First-principles data

crystal & symmetry & functional & worst-axis ρ$_{0λ}$ [×10⁻¹⁶ Ω m²] \\
\hline
tetragonal cerium actinium nitride (CeAc$_4$N$_5$) & I4, #79 & DFT (r2SCAN) & 138 \\
orthorhombic intermetallic Cu$_2$Zn$_3$Al & Fddd, #70 & DFT (r2SCAN) & 11.0 \\
rhombohedral yttrium copper selenide (Y$_2$Cu$_2$Se) & R-3m, #166 & DFT (r2SCAN) & 31.3 \\
orthorhombic intermetallic CaPtAgAl$_5$ & Imm2, #44 & DFT (r2SCAN) & 18.1 \\